Simulation summary

Calculations on Na2UF6 [P-3] with r2SCAN+U yield a total magnetic moment per atom of 0.0 μ_B/atom.

With r2SCAN, we obtain for TaCrC [Cm] a total magnetic moment per atom of 0.0 μ_B/atom.

Calculations on CrMn6P4 [P-6m2] with r2SCAN yield a total magnetic moment per atom of 1.7 μ_B/atom.

Calculations on Ta2O2N [P1] with r2SCAN yield a total magnetic moment per atom of 0.0 μ_B/atom.

Calculations on Fe7Ni2 [P-3m1] with PBEsol+SOC yield a total magnetic moment per atom of 2.1 μ_B/atom.

With r2SCAN, we obtain for β-Ti2Se a total magnetic moment per atom of 0.0 μ_B/atom.

Calculations on Be2CoBr6 [C2/c] with r2SCAN+U+rVV10 yield a total magnetic moment per atom of 0.0 μ_B/atom.

With r2SCAN, we obtain for Ba3ZrO5 [C2/c] a total magnetic moment per atom of 0.0 μ_B/atom.

Calculations on Fe3W4N8 [C2/m] with r2SCAN yield a total magnetic moment per atom of 0.3 μ_B/atom.